Computed values

[r²SCAN] triclinic Sr7MgAl16Si16O64 (P1): calculated density = 3.02 g/cc, formation energy ΔE_cp relative to the most competing phases = 23 meV per atom, E_coh per atom = 6.39 eV atom⁻¹
[r²SCAN+U] tetragonal Ba3V2O7 (I4/mmm): calculated density = 6.17 g/cc, formation energy ΔE_cp relative to the most competing phases = 52 meV per atom
[r²SCAN] WSi2 (Fddd), no spin: calculated density = 9.95 g/cc, E_coh per atom = 5.95 eV atom⁻¹, DOS at the Fermi level = 0.232 per eV per atom [experiment: WSi2 (C11b, I4/mmm): density 9870 kg/m³, or 9.87 g/cm³]
[r²SCAN] rhombohedral Sc4Rh3Pt (R-3m) (remark: elastically unstable): calculated density = 8.43 g/cc
[r²SCAN+rVV10] cubic BeTa4Se8 (F-43m): calculated density = 8.38 g/cc, formation energy ΔE_cp relative to the most competing phases = 11 meV per atom, E_coh per atom = 5.40 eV atom⁻¹
[r²SCAN] hexagonal ZnO (P6_3mc): calculated density = 5.70 g/cc, formation energy ΔE_cp relative to the most competing phases = -964 meV per atom, E_coh per atom = 3.76 eV atom⁻¹ [experiment: ZnO (wurtzite, P63mc): cohesive energy 3.76 eV per atom; ZnO (zincite, P63mc): density 5.66 g/cm³ (293 K)]
[r²SCAN+U] trigonal Ni2Cr2Ge2O9 (P-3c1): calculated density = 5.91 g/cc, formation energy ΔE_cp relative to the most competing phases = 48 meV per atom
[r²SCAN] hexagonal Sc3Ag2Zn3 (P-62m): calculated density = 5.99 g/cc
[r²SCAN+rVV10] a-Al0.52Zr0.21P0.15Sr0.12O1.695 (remark: a learned potential made the glass): mass density (ρ) = 3.715 g/cc, elastic modulus (E) = 99.286 GPa, average number of nearest neighbors per cation = 5.137, bond length (mean) = 1.998 angstrom, formation energy = -3.213 eV atom⁻¹
[r²SCAN] Y2Zr2N3 (C2/m): calculated density = 6.16 g/cc, formation energy ΔE_cp relative to the most competing phases = 41 meV per atom, DOS at the Fermi level = 0.34 per eV per atom
[r²SCAN] monoclinic BaSnSb2S6 (C2/c): calculated density = 4.07 g/cc, formation energy ΔE_cp relative to the most competing phases = 38 meV per atom, E_coh per atom = 3.62 eV atom⁻¹
[r²SCAN+rVV10] Ba2MgB6O12 (R-3): calculated density = 3.92 g/cc, formation energy ΔE_cp relative to the most competing phases = 11 meV per atom, E_coh per atom = 6.63 eV atom⁻¹
[r²SCAN+U] hexagonal Zn2V3O8 (P6_3mc): calculated density = 4.99 g/cc, formation energy ΔE_cp relative to the most competing phases = 35 meV per atom
[r²SCAN+rVV10] NiS2 (Fd-3m): calculated density = 4.01 g/cc, formation energy ΔE_cp relative to the most competing phases = 122 meV per atom, E_coh per atom = 4.02 eV atom⁻¹, DOS at the Fermi level = 0.18 per eV per atom [experiment: NiS2 (Pa-3): density 4455 kg/m³, or 4.455 g/cm³]
[r²SCAN+rVV10] Zn4TeSe3 (P-43m): calculated density = 5.46 g/cc, formation energy ΔE_cp relative to the most competing phases = 20 meV per atom, E_coh per atom = 2.90 eV atom⁻¹
[r²SCAN] B29Fe71 metallic glass (remark: a learned potential made the glass): mass density (ρ) = 7.178 g/cc, average CN = 12.055, bond length (mean) = 2.414 angstrom, formation energy = -0.023 eV atom⁻¹
[r²SCAN] monoclinic Mg2Sn2P3Sb (C2): calculated density = 3.839 g/cc, mean NN distance = 2.564 angstrom, lattice parameter a = 13.22 angstrom, b-axis lattice constant = 6.015 angstrom, c lattice constant = 6.102 angstrom, angle between the a and c axes of the conventional cell = 116.8 deg
[r²SCAN] hexagonal TaAg3 (P-6m2): calculated density = 12.02 g/cc, mean NN distance = 2.880 angstrom, lattice parameter a = 2.880 angstrom, c lattice constant = 9.706 angstrom, mean Ag-site bond distance (CN = 12) = 2.909 angstrom
[r²SCAN] cubic Mn4Rh3Te4 (P-43m): calculated density = 7.68 g/cc, formation energy ΔE_cp relative to the most competing phases = 63 meV per atom, E_coh per atom = 3.92 eV atom⁻¹, DOS at the Fermi level = 0.39 per eV per atom
[r²SCAN] Fe5IrSi2 (P-4m2): calculated density = 9.40 g/cc, formation energy ΔE_cp relative to the most competing phases = 11 meV per atom, E_coh per atom = 5.27 eV atom⁻¹, DOS at the Fermi level = 0.62 per eV per atom
[r²SCAN+rVV10] monoclinic PtSeO3 (P2_1/m): calculated density = 7.35 g/cc, E_coh per atom = 4.10 eV atom⁻¹
[r²SCAN] CdAg (R-3m): calculated density = 9.711 g/cc, mean NN distance = 2.957 angstrom, lattice parameter a = 3.017 angstrom, mean Cd-site bond distance (CN = 12) = 2.987 angstrom
[r²SCAN] Zr3O (P6322): calculated density = 6.71 g/cc, formation energy ΔE_cp relative to the most competing phases = 7 meV per atom, DOS at the Fermi level = 0.68 per eV per atom
[r²SCAN] orthorhombic RbNa2AgS2 (Pnnm): calculated density = 2.975 g/cc, mean NN distance = 2.643 angstrom, lattice parameter a = 7.073 angstrom, b-axis lattice constant = 9.847 angstrom, c lattice constant = 4.864 angstrom, mean interatomic distance between sulfur and its 4 nearest neighbouring atoms = 2.618 angstrom